| crystal | space group | theory | remark | total magnetization [μB per formula unit] |
|---|---|---|---|---|
| Pd$_2$MnGa | I4/mmm | r²SCAN | - | 0.00 |
| famatinite Cu$_3$SbS$_4$ | - | r2SCAN+rVV10 | - | 0.00 |
| BaHfV$_2$O$_8$ | C2/m | r²SCAN | - | 0.00 |
| LiMg$_4$Au$_3$Al$_4$O$_{12}$ | C2/m | r2SCAN+rVV10 | - | 0.00 |
| Cs$_2$RbHgF$_5$ | Pmc2$_1$ | r²SCAN | - | 0.00 |
| LaSbFe$_2$O$_6$ | R32 | GGA-PBEsol | another spin order may be lower | 5.98 |
| Fe2OF4 | I4/mmm | r2SCAN+U | - | 0.00 |
| Ti5CuSb3 | P63/mcm | r²SCAN | - | 0.00 |
| Li$_2$LuSbS$_4$ | C2 | HSE06 | - | 0.00 |
| NiVAs$_2$ | Pmn2$_1$ | LDA (VWN) | - | 0.00 |
| Bi$_2$Hf$_5$Ti$_{17}$O$_{48}$ | P2 | HSE06 | - | 0.00 |
| γ-lithium boronitride | - | r²SCAN | - | 0.00 |
| CeYBi | I4/mmm | GGA-PBE | - | 0.00 |
| Ru$_2$Co$_5$Ni$_3$ | P3m1 | r²SCAN | another spin order may be lower | 11.89 |
| Co$_5$Ni | P4/mmm | r2SCAN-L | - | 9.20 |
| neodymium(III) tungstate | C2/c | HSE06 | 4f moments left out | 0.00 |
| Na$_4$UZr$_3$Te$_8$ | R-3m | r2SCAN+rVV10 | - | 0.00 |
| YMnGa | P4/nmm | GGA-PBE | - | 0.00 |
| lithium tetrasilicate | P4$_2$ | r2SCAN+rVV10 | - | 0.00 |
| Ag2TeO2F4 | Pbcn | r²SCAN | - | 0.00 |
| Tl$_2$Sr$_2$TiNb$_2$O$_{10}$ | I4/mmm | GGA-PBEsol | - | 0.00 |
| Rb$_2$CrVCl$_6$ | C2/m | r2SCAN+U+rVV10 | the magnetic order is undecided | 0.00 |
| FePt$_4$Ni$_4$ | I4/mmm | vdW-DF2 | - | 6.50 |
| LaCu$_3$O$_6$ | I4$_1$/a | r²SCAN | - | 0.00 |